DFT results

r²SCAN run on Fe3CoN4 [P-43m], +1.5% biaxial strain in the (001) plane, other dimensions held finished: mean distance to the nearest neighbour = 1.836 Å, shortest distance from Fe to its first shell of neighbours = 1.830 Å, longest distance from Fe to its first shell of neighbours = 1.832 Å
HSE run on KAgSe [P4/nmm], +3.6% shear strain between [001] and [110] finished: mean distance to the nearest neighbour = 2.974 Å, shortest distance from Se to its first shell of neighbours = 2.799 Å, longest distance from Se to its first shell of neighbours = 2.820 Å
r²SCAN run on Ga2MgSe2Te2 [#5], (100) in-plane biaxial strain of +2%, no out-of-plane cell relaxation finished: mean distance to the nearest neighbour = 2.530 Å, shortest distance from Mg to its first shell of neighbours = 2.632 Å, longest distance from Mg to its first shell of neighbours = 2.832 Å
GGA-PBEsol run on CsNbI5Cl [P1], on the lattice of RbNbI5Cl finished: mean distance to the nearest neighbour = 2.762 Å, mean distance from the Cs site to its 11 nearest neighbours = 3.927 Å